DFT results

r²SCAN gives MoNi2Al [P4/mmm] (shear strain of +3% between the [110] and [001] directions) (remark: without LO-TO splitting) a highest zone-center phonon of 345 cm⁻¹.
MACE-MPA-0 (machine-learned potential) predicts that Ba3CaIr2O8 [P-3m1] (remark: without LO-TO splitting) has a highest zone-center phonon of 746 cm⁻¹.
r²SCAN gives Pd7Ge [Fm-3m] (remark: has imaginary modes; without LO-TO splitting) a highest zone-center phonon of 240 cm⁻¹.
r²SCAN+D3(BJ) predicts that InAlGa2TeSe3 [Cm] ((100) in-plane biaxial strain of +1.6%, no out-of-plane cell relaxation) (remark: without LO-TO splitting) has a highest zone-center phonon of 371 cm⁻¹.
r²SCAN gives AlF3 [Im-3] (remark: without LO-TO splitting) a highest zone-center phonon of 673 cm⁻¹.
BLYP+SOC predicts that Fr2SnCl4 [I4/mmm] (remark: without LO-TO splitting) has a highest zone-center phonon of 166 cm⁻¹.